Formula	Space group	System	Functional	Magnetization M [μB/atom]
Cr₄GaTe₄Se₄	F4̄3m	constrained to the Mo₄GaTe₄Se₄ lattice	r2SCAN	0.7